Simulation summary

[PET-OMat-S (machine-learned potential)] PtNi8CuSn2 intermetallic (P3m1): volume of the conventional unit cell (Z = 1) = 153.9 Å³
[r²SCAN] YbYHf2Si8C3N11 (P1): volume of the conventional unit cell = 292.5 Å³, number of formula units Z = 1, volume per atom = 11.25 Å³
[r²SCAN] Ta2W3CrN6 (C2/m): volume of the conventional unit cell (24 atoms) = 241.2 Å³, volume per atom = 10.05 Å³
[PET-MAD-S 1.6 (machine-learned potential)] tantalum niobium nitride (Ta2Nb3N5) (Cm): volume of the conventional unit cell = 216.9 Å³, number of formula units Z = 2
[PET-MAD-S 1.6 (machine-learned potential)] RbNaCd2Bi2 intermetallic (P4mm): volume of the conventional unit cell = 203.9 Å³, number of formula units Z = 1
[GGA-PBE] indium aluminum arsenide (In2AlAs3) (I-4m2): volume of the conventional unit cell (12 atoms) = 327.3 Å³
[r²SCAN] La3In2 intermetallic (Immm): volume of the conventional unit cell = 321.8 Å³, number of formula units Z = 2
[GGA-PBE] rock-salt HgTe (Fm-3m): volume of the conventional unit cell (8 atoms) = 232.0 Å³, volume per atom = 29.00 Å³
[PET-OMAD-S (machine-learned potential)] hafnium titanium tin carbide (HfTiSn2C4) (P3m1): volume of the conventional unit cell = 121.2 Å³, number of atoms in the cell = 8
[r²SCAN] Sc2Se3 (Pnma): volume of the conventional unit cell (20 atoms) = 432.1 Å³
[GGA-PBEsol] Ta3Co3Cu4 intermetallic (P3m1): volume of the conventional unit cell = 134.0 Å³, number of formula units Z = 1
[r²SCAN] Ir2VSn intermetallic (I4/mmm): volume of the conventional unit cell = 122.8 Å³, number of atoms in the cell = 8, volume per atom = 15.35 Å³
[r²SCAN] Pt4PdNi (Cmmm): volume of the conventional unit cell = 179.3 Å³, number of formula units Z = 2, volume per atom = 14.94 Å³
[r²SCAN] titanium molybdenum carbide (Ti5MoC6) (C2/m): volume of the conventional unit cell = 242.6 Å³, number of formula units Z = 2
[r2SCAN+D3(BJ)] YPd4Ag intermetallic (F-43m): volume of the conventional unit cell = 411.7 Å³, number of formula units Z = 4
[GGA-PBE] Cd2SiO4 (Fddd): volume of the conventional unit cell = 729.7 Å³, number of atoms in the cell = 56
[revPBE] rock-salt ZrC (Fm-3m): volume of the conventional unit cell (Z = 4) = 105.2 Å³
[GGA-PBEsol] silver subfluoride (Ag2F) (P-3m1): volume of the conventional unit cell (Z = 1) = 43.01 Å³
[rSCAN] zinc-blende magnesium selenide: volume of the conventional unit cell = 209.0 Å³, number of formula units Z = 4
[RPBE] boron carbide (Cm): volume of the conventional unit cell (Z = 6) = 221.7 Å³, volume per atom = 7.390 Å³
[rigid-ion Morse (force field)] delafossite copper aluminum oxide (R-3m): volume of the conventional unit cell (hexagonal axes) = 118.1 Å³, number of atoms in the cell = 12
[GGA-PBEsol] GeSi2P4 (P21/m): volume of the conventional unit cell (14 atoms) = 305.4 Å³
[r²SCAN] HoNiHg intermetallic (P-62m): volume of the conventional unit cell (9 atoms) = 172.5 Å³
[r2SCAN+rVV10] KLaSiS4 (P2_1): volume of the conventional unit cell (Z = 2) = 355.7 Å³
[GGA-PBE] AlTaO4 (I-4m2): volume of the conventional unit cell = 141.8 Å³, number of formula units Z = 2
[GGA-PBE] Nb2MoRu9 (P4/mmm): volume of the conventional unit cell (12 atoms) = 175.0 Å³
[HSE] bismuth gold oxide (BiAuO2) (C2/c): volume of the conventional unit cell = 326.2 Å³, number of formula units Z = 4
[r²SCAN] RbCsSe (P4/nmm): volume of the conventional unit cell (Z = 2) = 261.5 Å³
[PET-MAD-S 1.6+D3(BJ) (machine-learned potential)] tungsten molybdenum selenide (WMoSe4) (Pmma): volume of the conventional unit cell (12 atoms) = 250.1 Å³, volume per atom = 20.84 Å³
[rev-vdW-DF2] α-carbon tetrafluoride: volume of the conventional unit cell = 271.4 Å³, number of formula units Z = 4
[PET-OMat-S (machine-learned potential)] SrLaNi4 intermetallic (F-43m): volume of the conventional unit cell = 400.1 Å³, number of formula units Z = 4
[r²SCAN] gold silver fluoride (AuAgF6) (R-3): volume of the conventional unit cell (hexagonal axes) = 406.4 Å³, number of formula units Z = 3, volume per atom = 16.93 Å³